Crystal; Symmetry; Case; Functional; Remark; Result
tetragonal GeO2; -; pair made of a Sb-for-Ge substitution and an Al-for-Ge substitution; PBE0; -; E_bind (Al_Ge[-1] + Sb_Ge[+1] → (Al_Ge–Sb_Ge)[0], isolated defects minus complex) 0.47 eV
cuprite (Cu2O); -; pair made of a H interstitial and a Cu-site vacancy; HSE06; -; E_bind (V_Cu[-1] + H_i[+1] → (V_Cu–H_i)[0], isolated defects minus complex) 2.63 eV
β-Ga2O3; #12; pair made of a Ti-for-Ga substitution and a S-for-O substitution; PBE0; "S_O–Ti_Ga(+5) may not be converged; S_O(+4) may not be converged; the host may rearrange around S_O(+4)"; E_bind (S_O[+4] + Ti_Ga[+1] → (S_O–Ti_Ga)[+5], isolated defects minus complex) -1.28 eV
monoclinic HfO2; P21/c; Mg on Hf's site next to interstitial H; HSE06; "the host may rearrange around Mg_Hf–H_i(+1); the host may rearrange around Mg_Hf(+2)"; E_bind (Fermi level at the host's own trapped hole's level, isolated defects minus complex) -0.09 eV
HfZrO4; Pc; W on Hf's site next to a vacancy of Zr, an ordered alloy; HSE06; "v_Zr can rearrange into a lower defect; a level of W_Hf–v_Zr may be missing"; "E_bind (W_Hf[+2] + V_Zr[-2] → (W_Hf–V_Zr)[0], isolated defects minus complex) 1.22 eV; E_bind (W_Hf[+2] + V_Zr[-4] → (W_Hf–V_Zr)[-2], isolated defects minus complex) 1.82 eV; E_bind (W_Hf[+1] + V_Zr[-4] → (W_Hf–V_Zr)[-3], isolated defects minus complex) 1.18 eV; E_bind (W_Hf[0] + V_Zr[-4] → (W_Hf–V_Zr)[-4], isolated defects minus complex) 0.23 eV"
wurtzite GaN; -; pair made of a Ga self-interstitial and a Fe-for-Ga substitution; r²SCAN; Fe_Ga–Ga_i(+1) has rearranged away from the named sites; E_bind (Fe_Ga[0] + Ga_i[+1] → (Fe_Ga–Ga_i)[+1], isolated defects minus complex) 3.34 eV
4H-SiC; P63mc; Be on Si's site next to P on Si's site; HSE06; -; "E_bind (Be_Si[-1] + P_Si[+1] → (Be_Si–P_Si)[0], isolated defects minus complex) 0.58 eV; E_bind (Be_Si[-2] + P_Si[+1] → (Be_Si–P_Si)[-1], isolated defects minus complex) 1.00 eV"
diamond cubic Si; Fd-3m; Au on Si's site next to In on Si's site; HSE06; -; "E_bind (EF at the VBM, isolated defects minus complex) 1.46 eV; E_bind (EF at midgap, isolated defects minus complex) 0.99 eV; E_bind (EF at the CBM, isolated defects minus complex) 0.52 eV; E_bind (neutral pair from neutral constituents, isolated defects minus complex) 1.43 eV"
low quartz (SiO2); -; pair made of a Zr-for-Si substitution and a Zr-for-Si substitution; r²SCAN; -; "E_bind (Zr_Si[0] + Zr_Si[0] → (Zr_Si–Zr_Si)[0], isolated defects minus complex) -0.22 eV; E_bind (Zr_Si[-1] + Zr_Si[0] → (Zr_Si–Zr_Si)[-1], isolated defects minus complex) 0.32 eV"
periclase (MgO); -; pair made of an Al-for-Mg substitution and an Al-for-Mg substitution; PBE0; -; E_bind (Al_Mg[+1] + Al_Mg[+1] → (Al_Mg–Al_Mg)[+2], isolated defects minus complex) -0.38 eV
sphalerite ZnSe; -; pair made of a Se-site vacancy and a Se-site vacancy; r²SCAN; -; "E_bind (V_Se[+2] + V_Se[+2] → (V_Se–V_Se)[+4], isolated defects minus complex) -1.40 eV; E_bind (V_Se[0] + V_Se[+2] → (V_Se–V_Se)[+2], isolated defects minus complex) 0.48 eV; E_bind (V_Se[0] + V_Se[0] → (V_Se–V_Se)[0], isolated defects minus complex) 0.52 eV"
anatase TiO2; -; pair made of a N-for-O substitution and an Al-for-Ti substitution; HSE06; Al_Ti–N_O(+6) may not be converged; E_bind (EF at midgap, isolated defects minus complex) 1.06 eV
wurtzite AlN; P63mc; Y on Al's site next to a vacancy of Al; HSE06; "Y_Al–v_Al can rearrange into a lower defect; v_Al can rearrange into a lower defect"; "E_bind (Y_Al[0] + V_Al[0] → (Y_Al–V_Al)[0], isolated defects minus complex) 0.19 eV; E_bind (Y_Al[0] + V_Al[-1] → (Y_Al–V_Al)[-1], isolated defects minus complex) 0.54 eV; E_bind (Y_Al[0] + V_Al[-2] → (Y_Al–V_Al)[-2], isolated defects minus complex) 0.65 eV; E_bind (Y_Al[0] + V_Al[-3] → (Y_Al–V_Al)[-3], isolated defects minus complex) 0.66 eV"
β-Si3N4; #176; pair made of a C-for-N substitution and an Al-for-Si substitution; HSE06; -; "E_bind (Al_Si[0] + C_N[+1] → (Al_Si–C_N)[+1], isolated defects minus complex) 0.01 eV; E_bind (Al_Si[-1] + C_N[+1] → (Al_Si–C_N)[0], isolated defects minus complex) 0.38 eV; E_bind (Al_Si[-1] + C_N[0] → (Al_Si–C_N)[-1], isolated defects minus complex) -0.45 eV; E_bind (Al_Si[-1] + C_N[-1] → (Al_Si–C_N)[-2], isolated defects minus complex) -1.37 eV"
rhombohedral perovskite LaAlO3; -; pair made of a Mg-for-Al substitution and a Ca-for-La substitution; HSE06; a level of Ca_La–Mg_Al may be missing; E_bind (neutral pair from neutral constituents, isolated defects minus complex) 0.66 eV
cubic diamond (C); -; pair made of a substitutional B dopant and a substitutional Al dopant; r²SCAN; -; "E_bind (Al_C[+1] + B_C[-1] → (Al_C–B_C)[0], isolated defects minus complex) 1.75 eV; E_bind (Al_C[0] + B_C[-1] → (Al_C–B_C)[-1], isolated defects minus complex) -0.06 eV; E_bind (Al_C[-1] + B_C[-1] → (Al_C–B_C)[-2], isolated defects minus complex) -3.11 eV"
zinc-blende InP; -; pair made of a H interstitial and a Sn-for-In substitution; HSE06; -; "E_bind (EF at the VBM, isolated defects minus complex) -0.29 eV; E_bind (EF at midgap, isolated defects minus complex) -0.29 eV; E_bind (EF at the CBM, isolated defects minus complex) 0.86 eV; E_bind (neutral pair from neutral constituents, isolated defects minus complex) 0.91 eV"
2H-WSe2; -; pair made of a Re-for-W substitution and a N-for-Se substitution; HSE06; the donor level of Re_W is probably too deep; "E_bind (EF at the VBM, isolated defects minus complex) -0.03 eV; E_bind (EF at midgap, isolated defects minus complex) 0.33 eV; E_bind (EF at the CBM, isolated defects minus complex) -0.07 eV; E_bind (neutral pair from neutral constituents, isolated defects minus complex) 1.06 eV"
monoclinic InGaZnO4 (indium gallium zinc oxide); #10; pair made of a Ga-site vacancy and Zn on the Ga site, an ordered alloy; HSE06; "the host may rearrange around Zn_Ga–v_Ga(0); the host may rearrange around v_Ga(0); v_Ga can rearrange into a lower defect"; E_bind (Zn_Ga[0] + V_Ga[0] → (Zn_Ga–V_Ga)[0], isolated defects minus complex) 1.16 eV
tetragonal HfSiO4; #141; pair made of Si on the Hf site and a B-for-Si substitution; HSE06; -; "E_bind (B_Si[0] + Si_Hf[0] → (B_Si–Si_Hf)[0], isolated defects minus complex) 1.46 eV; E_bind (B_Si[-1] + Si_Hf[0] → (B_Si–Si_Hf)[-1], isolated defects minus complex) 1.10 eV; E_bind (B_Si[-1] + Si_Hf[-1] → (B_Si–Si_Hf)[-2], isolated defects minus complex) 0.47 eV; E_bind (B_Si[-1] + Si_Hf[-2] → (B_Si–Si_Hf)[-3], isolated defects minus complex) -0.37 eV"
zinc-blende CdTe; -; pair made of a Te-site vacancy and a Ga-for-Cd substitution; HSE06; -; "E_bind (Ga_Cd[+1] + V_Te[+2] → (Ga_Cd–V_Te)[+3], isolated defects minus complex) -0.84 eV; E_bind (Ga_Cd[+1] + V_Te[0] → (Ga_Cd–V_Te)[+1], isolated defects minus complex) 0.52 eV; E_bind (Ga_Cd[+1] + V_Te[0] + 2 e⁻ → (Ga_Cd–V_Te)[-1], isolated defects minus complex) 0.72 eV"
zinc-blende GaP; -; pair made of a Te-for-P substitution and a Si-for-Ga substitution; r²SCAN; -; E_bind (Si_Ga[+1] + Te_P[+1] → (Si_Ga–Te_P)[+2], isolated defects minus complex) -0.53 eV
C-type Y2O3; -; pair made of a Zr-for-Y substitution and a Zr-for-Y substitution; HSE06; -; "E_bind (Zr_Y[+1] + Zr_Y[+1] → (Zr_Y–Zr_Y)[+2], isolated defects minus complex) -0.31 eV; E_bind (Zr_Y[0] + Zr_Y[0] → (Zr_Y–Zr_Y)[0], isolated defects minus complex) 0.28 eV; E_bind (Zr_Y[-1] + Zr_Y[0] → (Zr_Y–Zr_Y)[-1], isolated defects minus complex) 0.18 eV; E_bind (Zr_Y[-1] + Zr_Y[-1] → (Zr_Y–Zr_Y)[-2], isolated defects minus complex) -0.08 eV"
zinc-blende GaAs; -; pair made of a Ga-site vacancy and a Si-for-Ga substitution; HSE06; v_Ga can rearrange into a lower defect; "E_bind (EF at the VBM, isolated defects minus complex) 0.20 eV; E_bind (EF at midgap, isolated defects minus complex) 0.88 eV; E_bind (EF at the CBM, isolated defects minus complex) 0.90 eV; E_bind (neutral pair from neutral constituents, isolated defects minus complex) 1.55 eV"